Calculated properties

| Formula | Space group | System | Functional | Remark | Result | experiment |
|---|---|---|---|---|---|---|
| Cs3SO4F | P-43m | Se incorporated on the F sublattice, 1/4 substitution | PBEsol | doubtful: differences from other cells or methods may come from unequal k-meshes, smearings or other settings | highest spin moment of any atom 0.738 Bohr magnetons | - |
| wurtzite AlN | P63mc | - | HSE06+D3 | - | theoretical VBM–CBM gap 5.83 eV | band gap 6.02 eV (298 K, direct) |
| pentahydrite (MgSO4·5H2O) | - | - | r2SCAN+rVV10 | - | shear modulus of elasticity 16.4 GPa; Young's modulus 41.1 GPa; ν 0.25; mass density 2.01 g/cm^3; bulk modulus of elasticity 23.0 GPa; universal anisotropic index 1.5 | density 1.904 g/cm³ (pentahydrite, X-ray) |
| CdSe0.125Te0.875/CdTe on CdTe(001) | - | - | HSE06 + SOC | - | Ec(CdTe) - Ec(CdSe0.125Te0.875) 0.154 eV; Ev(CdSe0.125Te0.875) - Ev(CdTe) -0.029 eV; theoretical energy gap of CdSe0.125Te0.875 1.141 eV; theoretical energy gap of CdTe 1.266 eV | - |
| HfTa2Nb2 | C2/m | lattice fixed to that of TiTa2Nb2 | HSE06 | - | theoretical VBM–CBM gap 0.00 eV | - |
| C10H13ClO2 | P21 | - | r2SCAN+rVV10 | - | slope of Eg versus pressure -68.0 meV/GPa; theoretical band-gap deformation potential dE_g/d ln V 0.83 eV; theoretical volume deformation potential of the minimum direct band gap 0.84 eV; bulk modulus of elasticity 12.3 GPa | - |
| SrZn(SeO4)2 | R-3 | - | r²SCAN | - | average on-site force constant of Sr 49 N/m; average on-site force constant of Zn 125 N/m; average on-site force constant of Se 946 N/m; average on-site force constant of O 262 N/m | - |
| Fe2Te3Se | Pm | - | r²SCAN | - | bulk modulus 49 GPa | - |
| Fe2CoGe | P4/mmm | (100) in-plane biaxial strain of -1% | PBEsol+DMFT | - | highest long-lived on-site d-electron moment in the paramagnetic (PM) phase 1.994 Bohr magnetons; maximum short-time (τ = 0) d-shell moment 2.416 Bohr magnetons | - |
| UOsGa5 | P4/mmm | +2% biaxial strain in the (100) plane | PBEsol | - | cell parameter along the c axis 6.742 Å; mass density 10.15 g/cm^3; average distance from each atom to its closest neighbor 2.661 Å; distance from gallium to the closest atom in its first coordination shell 2.528 Å; maximum first-shell bond length around gallium 3.071 Å; lattice strain perpendicular to the (100) planes -1.204 % | unstrained UOsGa5 (HoGa5Co type, P4/mmm): a = 4.318, c = 6.813 Å |
| SrCu2O2 | I41/amd | - | GW (G0W0@r2SCAN) | - | quasiparticle weight at the valence band maximum 0.69; renormalisation factor Z at the conduction-band minimum 0.79 | - |
| Ag5Al4 | P-1 | - | r²SCAN | - | DOS at the Fermi level 0.19 per eV per atom | - |
| Zn4TeSe3 | R3m | - | HSE06 + SOC | - | σa/τ (undoped, 900 K) 0.0019 ×10¹⁸ per Ω m s; relaxation-time-normalized electrical conductivity of the undoped crystal parallel to the c axis at 900 K 0.0012 ×10¹⁸ per Ω m s | - |
| orthorhombic GdScO3 | - | - | PBEsol | - | elastic-constant Debye temperature TD 510.2 K | - |
| NdZnSbO | P4/nmm | 300 K | r²SCAN | - | intragrain lattice thermal conductivity along a for a grain size of 100 nm 3.3 W m⁻¹ K⁻¹; intragrain lattice thermal conductivity along b for a grain size of 100 nm 3.3 W m⁻¹ K⁻¹; κL along c in a single 100 nm grain 1.2 W m⁻¹ K⁻¹ | - |
| monoclinic ZrO2 | - | - | ensemble Monte Carlo (on r2SCAN's valleys corrected by HSE06) | - | μe along the field (Monte Carlo, 600 K) 5 cm² V⁻¹ s⁻¹; average carrier energy for electrons at 600 K under a 100 kV/cm applied field 0.092 eV; average electron velocity over the first 50 nm at 100 kV/cm and 600 K 0.05 10⁷ cm/s; electron drift velocity vd (E = 100 kV/cm, T = 600 K) 0.05 10⁷ cm/s | - |